{"formula": "Mg14NiCu intermetallic", "sg": "Amm2", "xc": "r²SCAN", "ε2 at 0.5 eV excluding the intraband (Drude) term": 87, "ε2 at 0.75 eV excluding the intraband (Drude) term": 48, "ε2 at 1 eV excluding the intraband (Drude) term": 77, "ε2 at 1.25 eV excluding the intraband (Drude) term": 68, "ε2 at 1.5 eV excluding the intraband (Drude) term": 43, "ε2 at 2 eV excluding the intraband (Drude) term": 16}